r2SCAN+U gives Ni(ClO2)(SeO4) (space group P-1) a unit cell volume (Z = 2) of 256.9 Å³.
PET-OMat-S (machine-learned potential) predicts that CuFe$_3$ (space group P6$_3$/mmc) has a volume of the unit cell of 83.08 Å³ and a number of atoms in the cell of 8.
HSE06 gives Pd4SnBi (space group F-43m) a volume of the conventional unit cell of 440.9 Å³ and a number of formula units Z of 4.
HSE06 gives Bi$_2$In$_3$P (space group P4/mmm) a cell volume of 156.1 Å³, a number of formula units Z of 1 and a volume per atom of 26.01 Å³.
r2SCAN+D3 predicts that BaHgS$_2$ (space group Pmc2$_1$) has a volume of the conventional unit cell (Z = 4) of 445.4 Å³.
r2SCAN0 predicts that BaHf$_7$O$_{16}$Rh (space group P1) has a volume of the unit cell of 315.8 Å³ and a number of formula units Z of 1.
r²SCAN gives BaTeO2(SO4) (space group P21/c) a volume of the unit cell of 1150 Å³, a number of formula units Z of 8 and a volume per atom of 15.97 Å³.
r²SCAN gives B$_2$BaRu$_2$ (space group I4/mmm) a unit cell volume (10 atoms) of 180.8 Å³.
r²SCAN gives H$_2$MoTa$_2$ (space group C2/m) a cell volume of 112.9 Å³ and a number of formula units Z of 2.
r²SCAN gives C$_4$Hf$_3$NbTa$_4$ (space group P1) a cell volume V (12 atoms) of 175.9 Å³.
LDA predicts that Al$_7$Sb (space group P$\bar{6}$m2) has a unit-cell volume (8 atoms) of 141.5 Å³.
r2SCAN+rVV10 gives GaLiO$_2$ (space group Pna2$_1$) a cell volume V of 169.6 Å³ and a number of atoms in the cell of 16.